Calculated properties

| crystal | space group | functional | remark | result |
|---|---|---|---|---|
| TiV2Cu | F-43m | SevenNet-0 (machine-learned potential) | - | unit cell volume (Z = 4) 221.3 Å³; volume per atom 13.83 Å³ |
| trigonal Fr2PuBr6 | #164 | r2SCAN+rVV10 | - | unit cell volume (Z = 1) 334.3 Å³ |
| rhombohedral Na2BrI | #166 | PBEsol+D3 | - | unit cell volume (hexagonal axes) 340.4 Å³; number of formula units Z 3; volume per atom 28.36 Å³ |
| monoclinic CoPtNi | #10 | PBE | - | unit cell volume (Z = 2) 76.03 Å³; volume per atom 12.67 Å³ |
| trigonal Hg3Bi2 | #164 | PET-OMAD-S (machine-learned potential) | doubtful: it relaxed to a cell whose proportions differ from the given one's by over 8% | unit cell volume 144.2 Å³; number of atoms in the cell 5 |
| tetragonal FrLiHgSe2 | #119 | SCAN | - | unit cell volume 290.8 Å³; number of atoms in the cell 10 |
| triclinic V2Mo2O11 | #1 | r2SCAN+rVV10 | - | unit cell volume 382.5 Å³; number of atoms in the cell 30 |
| rhombohedral ordered InP0.5As0.5 | #160 | PBEsol | - | unit cell volume (hexagonal axes) 327.6 Å³; number of atoms in the cell 12 |
| orthorhombic SrCaMgBiSb | #36 | PET-OMAD-S (machine-learned potential) | - | unit cell volume (Z = 4) 622.8 Å³; volume per atom 31.14 Å³ |
| orthorhombic LaNiCd | #63 | r2SCAN | - | unit cell volume 269.8 Å³; number of atoms in the cell 12; volume per atom 22.48 Å³ |
| rhombohedral PbSiC2 | #160 | PET-MAD-S 1.6 (machine-learned potential) | - | unit cell volume (hexagonal axes) 170.2 Å³; number of formula units Z 3 |
| trigonal Ge3Si2C | #156 | PBEsol | - | unit cell volume (6 atoms) 108.5 Å³; volume per atom 18.08 Å³ |
| cubic MoNi7 | #225 | SevenNet-0 (machine-learned potential) | - | unit cell volume (Z = 4) 367.0 Å³ |
| trigonal CSi5 | #156 | PBE | - | unit cell volume 101.9 Å³; number of atoms in the cell 6; volume per atom 16.98 Å³ |
| Ca4V2O9 | P-1 | r2SCAN+U | - | unit cell volume 448.5 Å³; number of atoms in the cell 30; volume per atom 14.95 Å³ |
| orthorhombic Sr2Ga3Ge | #69 | r2SCAN | - | unit cell volume (Z = 8) 1209 Å³ |
| B1 magnesium sulphide | - | PBEsol+D3(BJ) | - | unit cell volume 133.8 Å³; number of atoms in the cell 8; volume per atom 16.73 Å³ |
| hexagonal Nb5N6 | #193 | r2SCAN | - | unit cell volume 244.6 Å³; number of atoms in the cell 22 |
| NbCu2 | Immm | BEEF-vdW | - | unit cell volume 85.78 Å³; number of formula units Z 2 |
| RbNpI4 | P-1 | r2SCAN+rVV10 | - | unit cell volume 286.9 Å³; number of formula units Z 1; volume per atom 47.82 Å³ |
| tetragonal Cu5InP | #123 | PET-OMat-S (machine-learned potential) | - | unit cell volume 98.38 Å³; number of atoms in the cell 7 |
| orthorhombic CaNi2B2 | #70 | PBE | - | unit cell volume 503.2 Å³; number of atoms in the cell 40 |
| monoclinic Al3InGaAs5 | #6 | PET-OMAD-S+D3(BJ) (machine-learned potential) | - | unit cell volume 462.9 Å³; number of atoms in the cell 20 |
| monoclinic Sr2Pt2In3 | #12 | r2SCAN | - | unit cell volume 347.8 Å³; number of atoms in the cell 14 |